First-principles data

Cu2O (copper(I) oxide) (Cmcm), electron carriers / r2SCAN + spin-orbit coupling (remark: The undoped crystal's own electrons and holes change the coefficient by 10 μV/K or more up to 10¹⁸ per cm³ at 600 K and up to 10¹⁹ at 900 K, and the second set's often at heavier doping and lower temperature too. Those values hang on the gap, and on giving electrons and holes the same relaxation time. r2SCAN usually makes a gap too narrow. HSE06 gives these bands a gap of 1.89 eV) / thermoelectric power at 300 K and a carrier density of 1e+18 cm⁻³ -554 μV/K / thermoelectric power at 300 K and a carrier density of 1e+19 cm⁻³ -356 μV/K / thermoelectric power at 300 K and a carrier density of 1e+20 cm⁻³ -165 μV/K / thermoelectric power at 300 K and a carrier density of 1e+21 cm⁻³ -36 μV/K
YNiSb (P63mc) / r2SCAN meta-GGA / Re(ε) at 633 nm 15 / ε_2 at 633 nm 32
Fe11O12 (iron oxide) (P-1) / r2SCAN+U / C44 64.7 GPa / C55 82.0 GPa / C66 60.3 GPa / C14 -4.4 GPa / C15 5.9 GPa / C16 8.9 GPa
Ca3LaY2Te6 (C2/m) / r2SCAN+rVV10 / computed electronic band gap E_g with SOC included 0.00 eV
Pu2O(PO4)2 (Cmce) / r2SCAN meta-GGA / computed E_g 1.17 eV
double perovskite barium gadolinium niobate (I4/m) / BLYP / magnetization M 0.70 μ_B/atom
intermetallic NiAgCu2Al6 (P3m1), gold-on-nickel substitution (AuNi), substituted fraction x = 1/4 / DFT-LDA (remark: doubtful: it includes the strain energy of another functional's geometry) / energy of substitution 1.10 eV
Ca2SnGeSe4 (P2/m), under biaxial strain of -2.25% in the (001) plane / DD-PBE0 / computed lowest direct band-gap energy E_dir 1.540 eV
intermetallic NaPdHg (Imma) / r2SCAN meta-GGA / unsigned quadrupole coupling constant (QCC) of Pd 131 MHz / highest Pd NQR frequency 38.7 MHz
intermetallic CaRhGa6 (P4/mmm) / r2SCAN meta-GGA / NN Ga–Ga separation 2.42 angstrom / NN Rh–Ga separation 2.53 angstrom / NN Ca–Ga separation 3.22 angstrom
Rb2BaP2O6 (C2/m) / r2SCAN + spin-orbit coupling / spin splitting of the valence band 0.00 meV / linear-in-k valence-band spin-splitting parameter 0.00 eV Å / magnitude of the conduction-band spin splitting 0.00 meV / coefficient α of the linear-in-k spin splitting in the conduction band 0.00 eV Å
GaTaO4 (Pnc2) / r2SCAN meta-GGA / Frohlich constant for electrons 2.86 / binding energy of the electron polaron 234 meV / electron polaron mass 3.1 m0 / hole Fröhlich parameter α_h 4.51 / stabilisation energy of the hole polaron 375 meV / average LO phonon energy 78 meV
α-titanium, at T = 300 K / r2SCAN meta-GGA (remark: metallic, and in good metals electrons carry most of the heat; the lattice part leaves out scattering by electrons, so may be too high) / electronic part of the thermal conductivity at 300 K derived from the electrical resistivity via the W–F law 16 W m⁻¹ K⁻¹ / lattice thermal conductivity along the a axis 15 W m⁻¹ K⁻¹ / b-axis lattice thermal conductivity 15 W m⁻¹ K⁻¹ / phonon thermal conductivity parallel to c 17 W m⁻¹ K⁻¹ [experiment: thermal conductivity = 21 W/(m K) (298 K), thermal conductivity = 22 W/(m K) (α (hcp), 300 K)]
AgAuAl2O4 (silver gold aluminum oxide) (P-6m2) / PBEsol+D3(BJ) (remark: doubtful: it includes the strain energy of another functional's geometry) / formation enthalpy -1.97 eV/atom
Ag2FeGeS4 (I-4) / r2SCAN meta-GGA / C11 81.3 GPa / C12 58.5 GPa / C13 56.8 GPa / C33 78.7 GPa / C44 22.9 GPa / C66 29.1 GPa
Ce4OS6 (P63mc) / r2SCAN meta-GGA / magnetization M 0.18 μ_B/atom
CsBe2VF8 (cesium beryllium vanadium fluoride) (R-3) / HSE06 hybrid DFT / computed minimum vertical gap between the valence and conduction bands 3.82 eV
Lu3GaC2F4 (Cm) / r2SCAN meta-GGA / lowest optical-branch frequency at the BZ center (negative for an imaginary mode) -61.96 cm-1 / mean high-frequency relative permittivity 5.063 / directionally averaged long-wavelength refractive index 2.250
Co8Rh2Pt (C2/m) / r2SCAN meta-GGA / plasma energy 5.26 eV / Fermi velocity v_F (rms) 4.04 ×10⁵ m/s / resistivity–mean free path product (ρλ) 9.07 ×10⁻¹⁶ Ω m² / lowest plasma frequency ω_p 5.08 eV / largest principal plasma frequency 5.50 eV / resistivity × MFP along the best axis 8.28 ×10⁻¹⁶ Ω m²
LiPdCd (P3m1) / r2SCAN meta-GGA / unsigned quadrupole coupling constant (QCC) of Pd 126 MHz / highest Pd NQR frequency 37.8 MHz / EFG tensor eigenvalue V_zz for Cd 1.35 ×10²¹ V/m² / electric field gradient asymmetry η at the cadmium nucleus 0.00
Cu2RuWO6 (copper ruthenium tungsten oxide) (P2/c) / r2SCAN meta-GGA / V/N 13.2 Å^3/atom
Ca4AsP11 (P1), +2% equibiaxial strain in (100), other strain components zero / DSH / computed lowest direct band-gap energy E_dir 2.122 eV
NaHSe (sodium hydrogen selenide) (P21/m), [001]–[010] shear strain: +1.5% / HSE06 hybrid DFT / average nearest-neighbor distance 1.886 angstrom / shortest center-to-vertex distance in the H coordination polyhedron 1.471 angstrom / maximum distance from H to its first-shell neighbors 1.471 angstrom
intermetallic TiW3 (Immm) / r2SCAN meta-GGA / resistivity–mean free path product along the worst axis 11.7 ×10⁻¹⁶ Ω m²
Ba5Dy8Zn4O21 (barium dysprosium zinc oxide) (I4/m) / r2SCAN meta-GGA (remark: without LO-TO splitting) / highest phonon wavenumber at q = 0 (without LO–TO splitting) 600 cm-1
CaCo2SbN (Cmcm) / r2SCAN meta-GGA / shear modulus G 47.0 GPa / elastic modulus (E) 120 GPa / Poisson's coefficient ν 0.28 / crystal density 6.26 g/cm3 / bulk modulus B 89.8 GPa / universal anisotropy index A^U 0.15
intermetallic Fr2Ga3 (I4/mmm) / r2SCAN meta-GGA / NN Ga–Ga separation 2.57 angstrom / NN Fr–Fr separation 3.80 angstrom / NN Fr–Ga separation 3.88 angstrom
HgZnS2 (mercury zinc sulfide) (P3m1) / r2SCAN meta-GGA / bandgap pressure coefficient α_P 29.7 meV/GPa / computed volume deformation potential of the band gap a_V -1.92 eV / computed dE_g^dir/d ln V -1.92 eV / bulk modulus B 64.7 GPa
Rb2Y2NpSe6 (rubidium yttrium neptunium selenide) (C2/m) / r2SCAN+rVV10 / formation enthalpy -1.92 eV/atom
La10NiSb5 (Pmc21) / r2SCAN+rVV10 / DOS at E_F with SOC 0.89 per eV per atom
TeSeO4 (Ima2) / HSEsol / ion-clamped dielectric constant 4.07 / frequency of the lowest Γ-point optical mode 28 cm-1 / highest zone-centre phonon wavenumber with the longitudinal-optical (LO) correction 893 cm-1
Bi2TeS2 (R3m), N on S's site, site 3a at 0 0 0.83, in the growth that favours it most / r2SCAN+rVV10 with HSE06 band edges / defect formation energy E^f for a mid-gap Fermi level 2.99 eV